Simulation summary

r2SCAN gives Pt2Pd5Ni (P4/mmm, no. 123) a magnetic moment of 3.65 μB per formula unit. r2SCAN gives Rh2P (Fm-3m) a magnetic moment of 0.00 μB per formula unit. vdW-DF2 predicts that NiCs2Cl5 (I4mm, no. 107) (remark: another spin order may be lower) has a magnetic moment of 1.00 μB per formula unit. r2SCAN predicts that Ru10Sr11O33 (P-1, no. 2) has a magnetic moment of 0.00 μB per formula unit. r2SCAN gives RhK3F6 (P21/c, no. 14) a magnetic moment of 0.00 μB per formula unit. r²SCAN+rVV10 gives sodium hexafluoroarsenate (NaAsF6) (R-3, no. 148) a magnetic moment of 0.00 μB per formula unit. r2SCAN gives OsCa2O6 (P42/mnm, no. 136) a magnetic moment of 0.00 μB per formula unit. r²SCAN+rVV10 predicts that Sr4Bi3I (Im-3m) has a magnetic moment of 0.00 μB per formula unit.